Computed values

We ran r2SCAN+U and HSE06 on Cr4OF11 (P2) and found that its band center of the strongest IR absorption is 523 cm^-1, its band strength A of the most intense IR absorption is 1381 km/mol, its IR intensity summed over all modes is 7025 km/mol and its max. polar LO freq. is 705 cm^-1. When InPO4·2H2O (P21/c) is calculated with r²SCAN, the second-order elastic constant C44 is 19.0 GPa, the second-order elastic constant C55 is 21.9 GPa, the second-order elastic constant C66 is 44.7 GPa, the second-order elastic constant C15 is 13.2 GPa, the second-order elastic constant C25 is 8.4 GPa and the second-order elastic constant C35 is 8.6 GPa. We ran LDA on SnZn4Sc3Si (P-6) and found that its theoretical E_g is 0.00 eV. When Li(110) on a Pd2Ge(10-10) substrate, fit 3 is calculated with r2SCAN+rVV10, the interfacial work of separation is 2.32 J/m^2, the shortest interfacial contact distance is 2.48 angstrom and the Φ(Li) − Φ(Pd2Ge) is -1.43 eV. When DyCu2Si2 (I4/mmm) is calculated with anisotropic Eliashberg theory in r2SCAN, the T_c (anisotropic Eliashberg, r2SCAN) is 0.0 K. When Zr on Cu's site in KCuZrS3 (Cmcm) is calculated with HSE06 (remark: further charges may be stable), the E(3+/2+) - E_VBM is 1.00 eV, the E_CBM - E(3+/2+) is 0.49 eV, the E(2+/+) - E_VBM is 1.17 eV and the E_CBM - E(2+/+) is 0.31 eV. When AuV2Ge (Pmmn) is calculated with r²SCAN, the volume per atom is 15.2 Å³ per atom. We ran r²SCAN on Ni2HfSc (Fm-3m) and found that its scandium 3d density of states at the Fermi energy per eV per scandium atom is 0.53, its hafnium 5d density of states at the Fermi energy per eV per hafnium atom is 0.81 and its nickel 3d density of states at the Fermi energy per eV per nickel atom is 0.53. We ran r2SCAN + SOC on YbZnPb (P63mc) (remark: The undoped crystal's own electrons and holes change the coefficient by 10 μV/K or more up to 10²¹ per cm³ at 300 K, up to 10²¹ at 600 K and up to 10²¹ at 900 K, and the second set's often at heavier doping and lower temperature too. Those values, of which some even have their sign reversed, hang on the overlap, and on giving electrons and holes the same relaxation time. r2SCAN can close a real gap) and found that its σ/τ (undoped, 300 K) is 77 ×10¹⁸ per Ω m s, its σ/τ (undoped, 600 K) is 120 ×10¹⁸ per Ω m s and its σ/τ (undoped, 900 K) is 160 ×10¹⁸ per Ω m s. We ran HSE06 on substitutional Y on the Ca site (Y_Ca) in RuCaO3 (P6322) (substitution level 1/6) (remark: doubtful: the cells may differ in a second way, such as a distortion that only some of them made, so their differences needn't come from the stated change) and found that its density of electronic states g(E) within roughly 0.4 eV on either side of the Fermi level is 0.227 states/eV per atom. When Hg8S6SeTe (R3m) is calculated with r²SCAN, the wavenumber of the lowest-lying optical phonon at the Brillouin zone centre (negative if imaginary) is 11.14 cm^-1. When Zn4PtLa (Pmma) is calculated with r²SCAN, the hyperbolic window width is 0.00 eV and the mean ε2 over 800–2500 nm (interband only, no Drude term) is 39. We ran r²SCAN on SnIn9Mg2 (P4/mmm) (remark: metallic, and in good metals electrons carry most of the heat) and found that its bulk-to-shear modulus ratio is 5.57, its longitudinal sound velocity is 2.90 km/s, its shear wave velocity is 1.10 km/s, its mean acoustic wave velocity is 1.25 km/s, its Debye temperature is 127 K and its minimal lattice thermal conductivity (k_min) is 0.33 W/m-K. We ran r²SCAN on Ba3Te2Se (P-3m1) and found that its constant-volume temperature coefficient of the bandgap at 300 K is -0.41 meV/K, its constant-volume zero-point band-gap renormalisation is -83 meV and its constant-volume vibrational band-gap renormalisation at 300 K is -174 meV. We ran r²SCAN on Ni4MoHf5 (P4/mmm) and found that its crystal density is 12.46 g/cm^3, its mean nearest-neighbour distance is 2.755 angstrom, its lattice constant a is 3.215 angstrom, its lattice parameter c is 15.76 angstrom and its average distance from the Ni site to its 8 nearest neighbors is 2.759 angstrom. We ran r2SCAN+rVV10 on Cs3TmY2S6 (C2/m) and found that its E(VB) − E(VB−1) is 0.00 eV. When substitutional Sb on the Te site (Sb_Te) in SnTe (Pnma) is calculated with r2SCAN+rVV10 with HSE06 band edges, the E(0/-) - E_VBM is 0.00 eV and the E_CBM - E(0/-) is 0.46 eV. We ran r²SCAN on PtNi (I4/mmm) (remark: metallic, and in good metals electrons carry most of the heat) and found that its bulk-to-shear modulus ratio is 2.54, its longitudinal sound velocity is 4.75 km/s, its shear wave velocity is 2.41 km/s, its mean acoustic wave velocity is 2.71 km/s, its Debye temperature is 341 K and its minimal lattice thermal conductivity (k_min) is 0.96 W/m-K. We ran Boltzmann equation in PET-MAD, on a structure that the potential relaxed and DFT didn't on Sc2LiKSi4O12 (C2/m) (temperature: 300) and found that its 4ph share of the total scattering rate of heat-carrying phonons at 300 K (phonon BTE with an ML potential) is 7.9 %, its phonon mean free path at 50% cumulative lattice thermal conductivity at 300 K (BTE, machine-learning potential) is 13.0 nm, its BTE-calculated a-axis lattice thermal conductivity κ_L at T = 300 K using a machine learning potential (MLP) is 11.93 W/m-K, its lattice thermal conductivity along the b axis at 300 K from the Boltzmann transport equation with a machine-learning potential is 11.84 W/m-K and its lattice thermal conductivity along [001] at 300 K obtained by solving the BTE with MLIP force constants is 1.32 W/m-K. We ran r²SCAN on the (10-11) facet of hexagonal VBaS3 (P63/mmc) (terminated by half a plane of S over V and, on the other side, terminated by half a plane of S over BaS) and found that its average surface energy of the two slab faces is 0.25 J/m^2 and its average isotropic surface stress (positive = tensile) is 0.3 N/m. We ran r2SCAN+rVV10 on InSb(111)B on a rhombohedral Al2O3(0001) substrate, fit 3 and found that its interfacial work of separation is 1.09 J/m^2, its shortest interfacial contact distance is 2.18 angstrom and its interface dipole is -0.847 eV. We ran r2SCAN+U shifted to the HSE06 gap on MgMnV2O6 (Cm) and found that its RI (long-wavelength limit) is 1.88, its clamped-ion dielectric permittivity ε(∞) is 3.53, its n at 589 nm is 1.94, its static electronic birefringence is 0.242, its birefringence (λ = 589 nm) is 0.272 and its ν_d is 21. When Ba2Pd5Zn12 (R-3m) is calculated with r²SCAN, the real part of the relative permittivity at 633 nm is -12 and the dielectric loss factor ε″ at 633 nm wavelength is 15. We ran r2SCAN+rVV10 on WC(10-10) on a cubic CdSe(100) substrate and found that its shortest interfacial contact distance is 1.94 angstrom and its interface dipole is 0.98 eV. When SnBiKI6 (P312) is calculated with HSE06, the theoretical minimum direct band gap is 2.65 eV, the bandgap calculated with spin–orbit coupling (SOC) is 1.66 eV and the theoretical smallest direct gap including spin–orbit coupling (SOC) is 1.68 eV. When Cd2AgCu3Si2S8 (C2) is calculated with PET-OMAD-S (machine-learned potential), the volume per atom is 19.3 Å³ per atom. We ran r²SCAN on Ba2Pd4InSn (P-3m1) and found that its E_f is -0.71 eV/atom. When Ba2CaB2O6 (C2/m) is calculated with r²SCAN, the Ba 5p orbital occupancy per atom is 5.9, the barium 5p band centre (filled states only, valence band top at zero) is -10.63 eV, the B 2p orbital occupancy per atom is 1.1, the boron 2p band centre (filled states only, valence band top at zero) is -3.84 eV, the O 2p orbital occupancy per atom is 5.2 and the oxygen 2p band centre (filled states only, valence band top at zero) is -2.19 eV. We ran r²SCAN on TlIn(BO3)2 (R32) and found that its theoretical minimum direct band gap is 2.57 eV and its bandgap calculated with spin–orbit coupling (SOC) is 1.91 eV. When BiMn3B4O12 (C2) (T = 300 K) is calculated with r2SCAN+U, the phonon frequency below which 50% of the heat is carried is 69 cm^-1 and the phonon frequency below which 90% of the heat is carried is 295 cm^-1. When Ti12Cs23O35 (P1) is calculated with r2SCAN+U, the bulk modulus is 31 GPa. When Na2SO3 (P-3) is calculated with HSE06, the net magnetic moment μ is 0.00 Bohr magnetons per atom.